[r2SCAN] Na5GaGe2 in P21/m: unit cell volume = 420.6 Å³, number of formula units Z = 2
[r2SCAN] Ba3CaS4 in Pm-3m: unit cell volume (8 atoms) = 248.3 Å³
[r²SCAN+U] YCuO3 in Pnma: unit cell volume = 226.2 Å³, number of atoms in the cell = 20
[r²SCAN+rVV10] Pd2IBrCl2 in P1: unit cell volume = 151.7 Å³, number of formula units Z = 1, volume per atom = 25.29 Å³